Simulation summary

When Ti3Ir2Zn2 [#65] is calculated with r2SCAN, the fractional change in magnetic moment per fractional change in volume is 0.45 and the inverse volume compressibility is 170 GPa.